Calculated properties

Ta-Nb-W compound Ta$_2$NbW$_5$ (#42); HSE06 (remark: doubtful: it includes the strain energy of another functional's geometry); energy relative to the I4/mmm ordering 8.474 meV atom⁻¹